DFT results

Compound & Symmetry & Functional & Result \\
\hline
MgCu6In & Amm2 & r2SCAN meta-GGA & average net Bader charge per Mg atom 1.58 e; average net Bader charge per Cu atom -0.32 e; average net Bader charge per In atom 0.36 e \\
Rb2AgScI6 & Fm-3m & r2SCAN+rVV10 & average net Bader charge per Rb atom 0.88 e; average net Bader charge per Ag atom 0.44 e; average net Bader charge per Sc atom 1.79 e; average net Bader charge per I atom -0.67 e \\
C6H4N2O2S3 & P21/c & r2SCAN+rVV10 & average net Bader charge per C atom 0.17 e; average net Bader charge per H atom 0.14 e; average net Bader charge per O atom -1.37 e; average net Bader charge per N atom -1.25 e; average net Bader charge per S atom 1.21 e \\
Na2(OH)F & P21/m & r2SCAN+rVV10 & average net Bader charge per Na atom 0.88 e; average net Bader charge per O atom -1.36 e; average net Bader charge per H atom 0.50 e; average net Bader charge per F atom -0.89 e \\
Sc5Hf & C2/m & r2SCAN meta-GGA & average net Bader charge per Sc atom 0.71 e; average net Bader charge per Hf atom -3.24 e \\
MgZr3 & I4/mmm & r2SCAN meta-GGA & average net Bader charge per Mg atom 1.42 e; average net Bader charge per Zr atom -0.47 e \\
Lu5Au2Te2 & Cmce & r2SCAN+rVV10 & average net Bader charge per Lu atom 1.61 e; average net Bader charge per Au atom -2.52 e; average net Bader charge per Te atom -1.51 e \\
MgNb2Se4 & C2/m & r2SCAN meta-GGA & average net Bader charge per Mg atom 1.68 e; average net Bader charge per Nb atom 1.35 e; average net Bader charge per Se atom -1.09 e \\